Computed values

Task: estimate the r²SCAN+rVV10 result for Ta3Ir3Bi2 (P-1).
Answer: total spin moment 0.00 μB/formula unit

Task: estimate the PBE result for CrGeTe2 (Pnnm) (remark: another spin order may be lower).
Answer: total spin moment 4.00 μB/formula unit

Task: estimate the r²SCAN-L result for CoNi2 (P-3m1).
Answer: total spin moment 3.03 μB/formula unit

Q: What does r²SCAN give for ZrTiSe2 (P-6m2)?
A: The total spin moment is 0.00 μB/formula unit.

Task: estimate the PBEsol result for MnCo2Ni12 (C2/m) (remark: another spin order may be lower).
Answer: total spin moment 13.28 μB/formula unit

Task: estimate the HSEsol result for Mg3O(CO3)2 (P-62m).
Answer: total spin moment 0.00 μB/formula unit

Q: What does r²SCAN give for wurtzite AlN (P63mc)?
A: The total spin moment is 0.00 μB/formula unit.

Q: What does r²SCAN give for Mn24Ni5 (C2)?
A: The total spin moment is 0.00 μB/formula unit.